crystal & space group & functional & result \\
\hline
Nb₂F₅ & Im-3m & r²SCAN & unit cell volume 551.9 Å³; number of atoms in the cell 42 \\
CdIn₂SiSb₄ & I-42m & HSE06+D3 & volume of the unit cell (16 atoms) 496.6 Å³; volume per atom 31.04 Å³ \\
MgCdS2 & P3m1 & r²SCAN & conventional cell volume (4 atoms) 86.52 Å³; volume per atom 21.63 Å³ \\
NbV2Si & Ama2 & PBEsol & volume of the conventional unit cell 221.5 Å³; number of atoms in the cell 16 \\
YRu₂GeSi & I4mm & MS2 & cell volume V 169.2 Å³; number of atoms in the cell 10 \\
LiNiPO4 & Pnma & r2SCAN+rVV10 & conventional cell volume (Z = 4) 269.6 Å³; volume per atom 9.630 Å³ \\
BaPd₂S₄ & P2₁/m & r²SCAN & unit cell volume (Z = 2) 327.6 Å³; volume per atom 23.40 Å³ \\
Ni3V2O8 & Cmce & r²SCAN & volume of the unit cell (Z = 4) 547.6 Å³ \\
YAgTi₂O₆ & I-42m & r²SCAN & unit-cell volume 224.3 Å³; number of atoms in the cell 20; volume per atom 11.22 Å³ \\
Nb3In & Pm-3n & PBEsol & unit cell volume 145.7 Å³; number of atoms in the cell 8; volume per atom 18.22 Å³ \\
HoPtGe & Pnma & r²SCAN & unit cell volume (Z = 4) 228.5 Å³ \\
La4Zn3Ga & R-3m & r²SCAN & unit cell volume (hexagonal axes, 24 atoms) 636.9 Å³ \\
NbIrPb & F-43m & PBE0+SOC & conventional cell volume (12 atoms) 244.5 Å³ \\
LiPb₂O₆I & Fm-3m & PBE & unit-cell volume (Z = 4) 527.6 Å³ \\
YZr5N4 & C2/m & r²SCAN & volume of the conventional unit cell (20 atoms) 302.8 Å³ \\
Rb3MgCl5 & I4/mcm & r2SCAN+rVV10 & volume of the unit cell (Z = 4) 1076 Å³; volume per atom 29.90 Å³ \\
PbZn₂N₂ & P-3m1 & PBE & conventional cell volume 71.52 Å³; number of atoms in the cell 5 \\
alpha′-NaV₂O₅ & - & r²SCAN & unit cell volume (Z = 2) 194.1 Å³; volume per atom 12.13 Å³ \\
FePt & C2/m & PBEsol & cell volume V (Z = 4) 108.2 Å³; volume per atom 13.53 Å³ \\
ordered In₀.₅Ga₀.₅Bi & R3m & PET-MAD-S 1.6 (machine-learned potential) & conventional cell volume (hexagonal axes) 423.1 Å³; number of atoms in the cell 12; volume per atom 35.26 Å³ \\
pyrochlore Bi₂Ru₂O₇ & - & LDA & cell volume V (88 atoms) 1041 Å³; volume per atom 11.83 Å³ \\
ZrGaGe₂ & I4/mmm & TM & cell volume 137.7 Å³; number of atoms in the cell 8 \\
Nb₆Rh & Cmmm & PBE & cell volume 253.1 Å³; number of formula units Z 2 \\
Zr₄N₅ & C2/m & PET-MAD-S 1.6 (machine-learned potential) & cell volume 238.8 Å³; number of atoms in the cell 18 \\
SiPSe & P21 & r2SCAN+rVV10 & unit cell volume (Z = 4) 283.7 Å³ \\
Sb₇P & R3m & r2SCAN+D4 & unit cell volume (hexagonal axes) 709.4 Å³; number of formula units Z 3; volume per atom 29.56 Å³ \\
Ti₃C₂Sb & P6₃/mmc & r²SCAN & unit cell volume (Z = 2) 159.0 Å³ \\
BaCuSi & P2₁3 & r²SCAN & volume of the unit cell (Z = 4) 289.8 Å³ \\
Sr₂ZrBiO₆ & P2₁/c & r²SCAN & volume of the conventional unit cell 295.2 Å³; number of atoms in the cell 20; volume per atom 14.76 Å³ \\
NaCd₂InTe₄ & I-4 & r2SCAN+rVV10 & unit cell volume 575.2 Å³; number of atoms in the cell 16 \\
NaRbSeO₄ & I-4 & PBEsol & unit cell volume 305.2 Å³; number of formula units Z 2; volume per atom 21.80 Å³ \\
BaMn₂CmO₆ & P4/mmm & r2SCAN+U & unit cell volume 117.6 Å³; number of atoms in the cell 10 \\